KLiIr4Si4 (space group P4/mmm, No. 123) was studied in DFT-PBE, where its cell volume V equals 186.5 Å³ and its number of formula units Z equals 1.
PbGePAs (space group Cm) was studied in PET-OMat-S (machine-learned potential), where its volume of the conventional unit cell equals 184.9 Å³ and its number of formula units Z equals 2.
V2Cr2GaSe8 (space group Imm2) was studied in CHGNet 0.3.0 (machine-learned potential), where its unit cell volume (Z = 2) equals 559.5 Å³.
Within SevenNet-0 (machine-learned potential), KAlMo2O8 (potassium aluminium molybdate) (space group P-3m1, No. 164) is found to have a conventional cell volume (Z = 1) of 203.3 Å³ and a volume per atom of 16.94 Å³.
Within DFT (r2SCAN), YPd2B2C (yttrium palladium borocarbide) (space group I4/mmm, No. 139) is found to have a unit cell volume of 151.9 Å³, a number of formula units Z of 2 and a volume per atom of 12.66 Å³.
TaWV2Ge2 (space group P4mm, No. 99) was studied in PET-MAD-S 1.6 (machine-learned potential), where its unit cell volume (6 atoms) equals 88.34 Å³ and its volume per atom equals 14.72 Å³.
Within DFT-PBEsol, ZnAlPO (space group Pca21) is found to have a volume of the conventional unit cell (16 atoms) of 245.9 Å³.
Within MACE-MPA-0 (machine-learned potential), Au2C2N2TeSe (space group P3m1) is found to have a unit-cell volume of 433.2 Å³ and a number of formula units Z of 2.
Within hybrid DFT (HSE06), La3ThO5N (space group Pm, No. 6) is found to have a volume of the conventional unit cell of 162.5 Å³, a number of formula units Z of 1 and a volume per atom of 16.25 Å³.
Within revTPSS, NaAlS2 (space group I-4m2, No. 119) is found to have a unit cell volume (Z = 2) of 163.0 Å³.
Within PET-OMat-S+D3(BJ) (machine-learned potential), zinc-blende InSb (space group F-43m) is found to have a unit cell volume (8 atoms) of 281.6 Å³.
C3H9Br2IS (space group C2/c, No. 15) was studied in hybrid DFT (HSE06), where its unit-cell volume (Z = 8) equals 2221 Å³ and its volume per atom equals 17.35 Å³.
LaScTe3 (space group Pnma, No. 62) was studied in hybrid DFT (HSE06), where its conventional cell volume (Z = 4) equals 604.2 Å³.
Within DFT-PBEsol, FeNi2Ga (space group P4/mmm, No. 123) is found to have a cell volume (4 atoms) of 45.15 Å³.
Sb3Al3N2As4 (space group P3m1, No. 156) was studied in DFT (LDA), where its volume of the conventional unit cell equals 262.8 Å³ and its number of formula units Z equals 1.
V6CoNi (space group Pm-3) was studied in PET-OMat-S (machine-learned potential), where its unit cell volume equals 101.0 Å³, its number of atoms in the cell equals 8 and its volume per atom equals 12.62 Å³.
Within PET-OMat-S (machine-learned potential), Ni2CuZn (space group Fm-3m) is found to have a unit-cell volume (16 atoms) of 185.4 Å³.
Within PET-OMat-S+D3(BJ) (machine-learned potential), Zn2In2S5 (space group P-3m1, No. 164) is found to have a cell volume V of 174.8 Å³ and a number of formula units Z of 1.
RbScS2 (space group P-3m1, No. 164) was studied in DFT-PBEsol, where its conventional cell volume (Z = 1) equals 94.80 Å³.
Ca2Ag2AlGa5 (space group Amm2) was studied in DFT-PBEsol, where its unit cell volume equals 396.4 Å³ and its number of formula units Z equals 2.
Within SevenNet-l3i5 (machine-learned potential), BaMnNiAs2 (space group F222, No. 22) is found to have a volume of the unit cell of 421.3 Å³ and a number of formula units Z of 4.
Within DFT (r2SCAN), cubic perovskite potassium metaniobate is found to have a cell volume V of 63.84 Å³ and a number of formula units Z of 1.
BaMgIn2Ge (space group Imm2, No. 44) was studied in hybrid DFT (HSE06), where its volume of the conventional unit cell (10 atoms) equals 275.6 Å³.
Within WC, Hf3NbO8 (space group Amm2) is found to have a unit cell volume (24 atoms) of 259.1 Å³.